K$_{3}$Mn$_{4}$F$_{13}$ in I4/mmm
functional: DFT (r2SCAN)
volume of the unit cell: 532.4 Å³
number of formula units Z: 2

ScGe$_{3}$O$_{6}$H$_{3}$ in R3m
functional: DFT (PBEsol)
volume of the unit cell (hexagonal axes): 523.6 Å³
number of formula units Z: 3

CuGaSSe in P3m1
functional: DFT (PBE)
volume of the unit cell: 86.39 Å³
number of formula units Z: 1

MoSeTe in Pnma
functional: r²SCAN+D3(BJ)-ATM
volume of the unit cell (12 atoms): 283.5 Å³
volume per atom: 23.63 Å³

Mg2Y2AgAu3 in I4mm
functional: DFT (r2SCAN)
volume of the unit cell: 328.6 Å³
number of formula units Z: 2
volume per atom: 20.54 Å³

Ni$_{3}$RuSi$_{2}$ in Pmc2$_{1}$
functional: DFT (r2SCAN)
volume of the unit cell: 137.3 Å³
number of atoms in the cell: 12

ZrTi$_{3}$V$_{8}$N$_{4}$ in I4mm
functional: GFN1-xTB (tight binding)
volume of the unit cell: 352.3 Å³
number of formula units Z: 2
volume per atom: 11.01 Å³

RbMnSn$_{2}$Cl$_{8}$ in P$\bar{1}$
functional: r²SCAN+U+rVV10
volume of the unit cell: 325.4 Å³
number of atoms in the cell: 12

Sr2AgAu4Sb3 in P-4m2
functional: hybrid DFT (HSE06)
volume of the unit cell (Z = 1): 248.6 Å³

FeCoB$_{2}$ in I$\bar{4}$m2
functional: DFT (PBE)
volume of the unit cell: 127.1 Å³
number of atoms in the cell: 16
volume per atom: 7.943 Å³

Sb$_{2}$S$_{3}$ in Pnma
functional: HSE06+D3
volume of the unit cell: 459.6 Å³
number of formula units Z: 4

FeBi in P-1
functional: r²SCAN+rVV10
volume of the unit cell (Z = 24): 1139 Å³

MgHgS$_{2}$ in Cm
functional: PET-OMAD-S (machine-learned potential)
volume of the unit cell: 172.7 Å³
number of formula units Z: 2

Mg$_{2}$Co$_{2}$N in P4/mmm
functional: MACE-MPA-0 (machine-learned potential)
remark: not the ground state
volume of the unit cell: 64.67 Å³
number of formula units Z: 1

InGa5P2Sb4 in P3m1
functional: N12
volume of the unit cell (12 atoms): 317.0 Å³
volume per atom: 26.42 Å³

PbSnGe$_{2}$ in P3m1
functional: DFT (PBE)
volume of the unit cell (12 atoms): 378.0 Å³

HfRu$_{6}$Sn in P4/mmm
functional: PET-OMat-S (machine-learned potential)
volume of the unit cell (Z = 1): 123.7 Å³

SrRu$_{2}$ZrO$_{6}$ in Fm$\bar{3}$m
functional: SevenNet-0 (machine-learned potential)
volume of the unit cell: 484.6 Å³
number of atoms in the cell: 40
volume per atom: 12.12 Å³

TiMoGe in P4/nmm
functional: DFT (PBEsol)
volume of the unit cell (Z = 2): 90.63 Å³

fcc W
functional: DFT (PBEsol)
volume of the unit cell: 63.92 Å³
number of atoms in the cell: 4
volume per atom: 15.98 Å³

Ba2CrO5 in C2/m
functional: DFT (r2SCAN)
volume of the unit cell: 581.1 Å³
number of formula units Z: 4

MgSc$_{2}$CSn in P4/mmm
functional: DFT (r2SCAN)
volume of the unit cell (Z = 1): 90.62 Å³

Li$_{2}$PdGa in F$\bar{4}$3m
functional: optB88-vdW
volume of the unit cell (Z = 4): 228.1 Å³

SrScAgS$_{3}$ in Cmcm
functional: MACE-MPA-0+D3(BJ) (machine-learned potential)
volume of the unit cell: 493.3 Å³
number of formula units Z: 4

LuBi$_{3}$O$_{6}$ in P31c
functional: DFT (r2SCAN)
volume of the unit cell: 301.6 Å³
number of atoms in the cell: 20
volume per atom: 15.08 Å³

GaB$_{5}$N$_{5}$P in P3m1
functional: PET-OMat-S (machine-learned potential)
volume of the unit cell: 92.73 Å³
number of atoms in the cell: 12
volume per atom: 7.727 Å³

In$_{2}$AlAs$_{3}$ in P3m1
functional: DFT (PBEsol)
volume of the unit cell: 158.0 Å³
number of formula units Z: 1

BaLa$_{3}$O$_{4}$Cl$_{4}$ in P4mm
functional: DFT (PBE)
volume of the unit cell: 250.1 Å³
number of formula units Z: 1

TaRh in Pmma
functional: DFT (PBEsol)
volume of the unit cell (Z = 6): 184.7 Å³

calcite CaCO$_{3}$
functional: r²SCAN+rVV10
volume of the unit cell (hexagonal axes): 363.0 Å³
number of atoms in the cell: 30
volume per atom: 12.10 Å³

Ba$_{2}$AsP$_{7}$ in P1
functional: TM
volume of the unit cell: 251.1 Å³
number of formula units Z: 1
volume per atom: 25.11 Å³

Ti$_{2}$In$_{3}$ in Fdd2
functional: DFT (r2SCAN)
volume of the unit cell (Z = 8): 802.2 Å³
volume per atom: 20.05 Å³